Simulation summary

| Compound | Symmetry | Case | Theory | Remark | Lowest ω_opt(Γ) (< 0 if imaginary) [cm⁻¹] |
|---|---|---|---|---|---|
| Mn3Ga2Al | Cmmm | - | hybrid DFT (HSE06) | doubtful | 121.1 |
| Cu2MnSiSe2Te2 | Fmm2 | - | DFT (PBEsol) | - | 40.62 |
| CuSn4 | Ccce | -2% uniaxial strain along [010] | DFT (r2SCAN) | - | 34.87 |
| Zn4Hg2Se2TeS3 | C2 | - | Stillinger-Weber (force field) | - | 70.74 |